Calculated properties

At the r2SCAN level, Sr4Cu3In in Pmm2 shows an average Bader volume per Sr atom of 24.2 Å3, an average Bader volume per Cu atom of 34.3 Å3 and an average Bader volume per In atom of 43.4 Å3. At the r2SCAN+rVV10 level, HfNaRbS3 in No. 15 shows an average Bader volume per Rb atom of 28.7 Å3, an average Bader volume per Na atom of 9.5 Å3, an average Bader volume per Hf atom of 13.7 Å3 and an average Bader volume per S atom of 35.8 Å3. At the r2SCAN level, FO4Sb3 in No. 9 shows an average Bader volume per Sb atom of 21.7 Å3, an average Bader volume per O atom of 14.9 Å3 and an average Bader volume per F atom of 17.2 Å3. According to r2SCAN, AgAu in Pmma has an average Bader volume per Ag atom of 15.8 Å3 and an average Bader volume per Au atom of 19.1 Å3.